When AuNiLaGe$_{2}$ (P4/nmm, No. 129) is calculated with r2SCAN (remark: metallic, and in good metals electrons carry most of the heat), the bulk over shear modulus is 2.07, the longitudinal sound speed is 4.44 km/s, the transverse sound speed is 2.41 km/s, the mean sound speed is 2.69 km/s, the Debye temperature is 301 K and the minimum lattice thermal conductivity is 0.73 W/(m K).
We ran r2SCAN+rVV10 on SnCs$_{2}$Te$_{2}$Se (C2/m, No. 12) and found that its bulk over shear modulus is 2.11, its longitudinal sound speed is 2.01 km/s, its transverse sound speed is 1.09 km/s, its mean sound speed is 1.21 km/s, its Debye temperature is 102 K and its minimum lattice thermal conductivity is 0.19 W/(m K).
When ScTaCo4 (F-43m) is calculated with r2SCAN (remark: metallic, and in good metals electrons carry most of the heat), the bulk over shear modulus is 2.25, the longitudinal sound speed is 5.49 km/s, the transverse sound speed is 2.90 km/s, the mean sound speed is 3.25 km/s, the Debye temperature is 410 K and the minimum lattice thermal conductivity is 1.1 W/(m K).
We ran r2SCAN on ScCu$_{3}$Te$_{3}$ (R-3, No. 148) and found that its bulk over shear modulus is 2.21, its longitudinal sound speed is 3.56 km/s, its transverse sound speed is 1.89 km/s, its mean sound speed is 2.12 km/s, its Debye temperature is 223 K and its minimum lattice thermal conductivity is 0.51 W/(m K).
When Sc3Ni2PdGa3 (P-62m) is calculated with r2SCAN (remark: metallic, and in good metals electrons carry most of the heat), the bulk over shear modulus is 2.52, the longitudinal sound speed is 5.30 km/s, the transverse sound speed is 2.70 km/s, the mean sound speed is 3.03 km/s, the Debye temperature is 357 K and the minimum lattice thermal conductivity is 0.94 W/(m K).
When CoFeCaP$_{2}$ (I-4m2, No. 119) is calculated with r2SCAN (remark: metallic, and in good metals electrons carry most of the heat), the bulk over shear modulus is 1.43, the longitudinal sound speed is 5.98 km/s, the transverse sound speed is 3.60 km/s, the mean sound speed is 3.98 km/s, the Debye temperature is 483 K and the minimum lattice thermal conductivity is 1.2 W/(m K).
When InAuS (P2$_{1}$/c, No. 14) is calculated with r2SCAN, the bulk over shear modulus is 2.41, the longitudinal sound speed is 3.28 km/s, the transverse sound speed is 1.70 km/s, the mean sound speed is 1.90 km/s, the Debye temperature is 198 K and the minimum lattice thermal conductivity is 0.46 W/(m K).
When SrMg3Si3 (Cmcm) is calculated with r2SCAN (remark: metallic, and in good metals electrons carry most of the heat), the bulk over shear modulus is 1.25, the longitudinal sound speed is 6.69 km/s, the transverse sound speed is 4.16 km/s, the mean sound speed is 4.58 km/s, the Debye temperature is 487 K and the minimum lattice thermal conductivity is 1.1 W/(m K).
When Al$_{3}$AgSc$_{12}$ (P4/mmm, No. 123) is calculated with r2SCAN (remark: metallic, and in good metals electrons carry most of the heat), the bulk over shear modulus is 1.77, the longitudinal sound speed is 5.74 km/s, the transverse sound speed is 3.26 km/s, the mean sound speed is 3.62 km/s, the Debye temperature is 386 K and the minimum lattice thermal conductivity is 0.87 W/(m K).
We ran r2SCAN on PtCaBaSi$_{3}$ (Fmmm, No. 69) (remark: metallic, and in good metals electrons carry most of the heat) and found that its bulk over shear modulus is 1.86, its longitudinal sound speed is 4.80 km/s, its transverse sound speed is 2.69 km/s, its mean sound speed is 2.99 km/s, its Debye temperature is 311 K and its minimum lattice thermal conductivity is 0.69 W/(m K).
We ran r2SCAN on RhCa$_{2}$SrO$_{6}$ (P2$_{1}$/c, No. 14) and found that its bulk over shear modulus is 2.05, its longitudinal sound speed is 6.24 km/s, its transverse sound speed is 3.40 km/s, its mean sound speed is 3.79 km/s, its Debye temperature is 473 K and its minimum lattice thermal conductivity is 1.3 W/(m K).
When Bi4Au3O12 (Im-3) is calculated with r2SCAN (remark: metallic, and in good metals electrons carry most of the heat), the bulk over shear modulus is 2.56, the longitudinal sound speed is 4.73 km/s, the transverse sound speed is 2.40 km/s, the mean sound speed is 2.69 km/s, the Debye temperature is 325 K and the minimum lattice thermal conductivity is 0.87 W/(m K).
When Sc$_{4}$P$_{3}$ (I-43d, No. 220) is calculated with r2SCAN (remark: metallic, and in good metals electrons carry most of the heat), the bulk over shear modulus is 1.97, the longitudinal sound speed is 6.96 km/s, the transverse sound speed is 3.83 km/s, the mean sound speed is 4.27 km/s, the Debye temperature is 487 K and the minimum lattice thermal conductivity is 1.2 W/(m K).
When Fe$_{2}$HfB$_{2}$ (I4/mmm, No. 139) is calculated with r2SCAN (remark: metallic, and in good metals electrons carry most of the heat), the bulk over shear modulus is 1.60, the longitudinal sound speed is 6.54 km/s, the transverse sound speed is 3.82 km/s, the mean sound speed is 4.24 km/s, the Debye temperature is 577 K and the minimum lattice thermal conductivity is 1.7 W/(m K).
We ran r2SCAN on Zn$_{5}$Sr$_{2}$Ge$_{3}$ (P4mm, No. 99) (remark: metallic, and in good metals electrons carry most of the heat) and found that its bulk over shear modulus is 1.56, its longitudinal sound speed is 4.47 km/s, its transverse sound speed is 2.63 km/s, its mean sound speed is 2.91 km/s, its Debye temperature is 320 K and its minimum lattice thermal conductivity is 0.74 W/(m K).
When the terbium iron boride Tb₃FeB₇ (Cmcm) is calculated with r2SCAN (remark: metallic, and in good metals electrons carry most of the heat), the bulk over shear modulus is 1.18, the longitudinal sound speed is 6.71 km/s, the transverse sound speed is 4.23 km/s, the mean sound speed is 4.66 km/s, the Debye temperature is 615 K and the minimum lattice thermal conductivity is 1.7 W/(m K).